DFT results

According to r2SCAN+rVV10, body-centered cubic Na(100) on cubic GaN(110) has a shortest distance across the interface of 2.27 Å and a potential step due to the interface dipole of -1.64 eV.
At the r2SCAN+rVV10 level, hexagonal PtSn(10-10) on trigonal BaMg2Bi2(0001) shows a shortest distance across the interface of 2.59 Å.
According to r2SCAN+rVV10, tetragonal MoSi2(110) on α-B6O(0001), coincidence cell 3 has a shortest distance across the interface of 2.03 Å and a potential step due to the interface dipole of -0.776 eV.
At the r2SCAN+rVV10 level, monoclinic HgCdO2(11-1) on trigonal SiO2(01-11) shows a shortest distance across the interface of 1.65 Å.
At the r2SCAN+rVV10 level, P63/mmc RhTe(10-10) on P41212 SiO2(100) shows a shortest distance across the interface of 2.00 Å.
According to r2SCAN+rVV10, I41/amd YSi2(001) on P-6m2 WN(10-12) has a shortest distance across the interface of 2.47 Å and a work function difference (YSi2 minus WN) of 0.21 eV.
According to r2SCAN+rVV10, F-43m AlSb(100) on F-43m GaSb(100), fit 2 has a minimum film–substrate interatomic distance of 2.65 Å.